We ran PET-OMat-S+D3(BJ) (machine-learned potential) on ordered Sr0.5Ca0.5O (space group I4_1/amd, No. 141) and found that its unit-cell volume (16 atoms) is 248.0 Å³.
We ran PET-OMat-S (machine-learned potential) on CsNaCd8Bi6 (space group Pmmm) and found that its volume of the conventional unit cell (16 atoms) is 538.7 Å³.
When sulvanite-type Cu3NbTe4 (space group P-43m) is calculated with HSE, the volume of the conventional unit cell (Z = 1) is 218.2 Å³ and the volume per atom is 27.28 Å³.
We ran r²SCAN on Ag2LaZn (space group R-3m, No. 166) and found that its volume of the unit cell (hexagonal axes, 12 atoms) is 271.6 Å³.
We ran rev-vdW-DF2 on C4HfNbV2 (space group Pmm2, No. 25) and found that its unit cell volume (Z = 1) is 83.57 Å³.
We ran LDA on ordered Ga0.5Al0.5P (space group P3m1, No. 156) and found that its unit cell volume (4 atoms) is 80.31 Å³ and its volume per atom is 20.08 Å³.
When Au2InPdSb (space group P3m1, No. 156) is calculated with LDA, the unit-cell volume is 100.5 Å³ and the number of atoms in the cell is 5.
When GeTa (space group F-43m, No. 216) is calculated with r²SCAN, the unit-cell volume is 196.5 Å³ and the number of formula units Z is 4.
When As2Cl6O2 (space group C2/m, No. 12) is calculated with r2SCAN+rVV10, the unit cell volume (20 atoms) is 492.2 Å³ and the volume per atom is 24.61 Å³.
When Sn3Zn4SeTe6 (space group C2/m) is calculated with r²SCAN, the unit cell volume is 746.8 Å³ and the number of atoms in the cell is 28.
When Hf2O9Pb3Zr (space group Amm2, No. 38) is calculated with SevenNet-l3i5 (machine-learned potential), the conventional cell volume (Z = 2) is 443.8 Å³.
We ran MACE-MPA-0 (machine-learned potential) on Al4MoPt2Ti (space group Pmm2, No. 25) and found that its unit cell volume (Z = 1) is 124.3 Å³.
When As2GeNi5 (space group Immm, No. 71) is calculated with r²SCAN, the cell volume is 201.9 Å³ and the number of formula units Z is 2.
When CoNiO2 (space group R-3m, No. 166) is calculated with LAK, the unit cell volume (hexagonal axes, Z = 3) is 119.7 Å³.
We ran PET-OMAD-S (machine-learned potential) on C2Ge3Si4Sn (space group Imm2, No. 44) and found that its cell volume is 344.0 Å³, its number of formula units Z is 2 and its volume per atom is 17.20 Å³.
We ran r²SCAN on B2LaNi3 (space group P6/mmm, No. 191) and found that its cell volume V (6 atoms) is 70.35 Å³ and its volume per atom is 11.73 Å³.
We ran PBE+U on Cr4F6Mg3O6 (space group I-43m, No. 217) and found that its conventional cell volume is 531.2 Å³ and its number of formula units Z is 2.
When HgN2Si (space group R3m, No. 160) is calculated with PET-OMAD-S (machine-learned potential), the conventional cell volume (hexagonal axes) is 146.8 Å³ and the number of atoms in the cell is 12.
We ran vdW-DF-cx on Cd4S3Se (space group P3m1, No. 156) and found that its cell volume V is 205.0 Å³ and its number of formula units Z is 1.
We ran r²SCAN on Ba7O2Sn3 (space group Cmmm, No. 65) and found that its unit cell volume (Z = 2) is 804.7 Å³ and its volume per atom is 33.53 Å³.
We ran r²SCAN on CoMo5Nb2 (space group Pmmm, No. 47) and found that its cell volume is 125.3 Å³ and its number of atoms in the cell is 8.
When Ru is calculated with GGA-PBEsol, the unit cell volume (2 atoms) is 26.99 Å³.
When Hf2PtW (space group Fm-3m, No. 225) is calculated with MACE-MPA-0 (machine-learned potential), the unit cell volume is 286.4 Å³, the number of atoms in the cell is 16 and the volume per atom is 17.90 Å³.
When MoNi3 (space group P6_3/mmc, No. 194) is calculated with HSEsol, the volume of the conventional unit cell is 89.39 Å³, the number of atoms in the cell is 8 and the volume per atom is 11.17 Å³.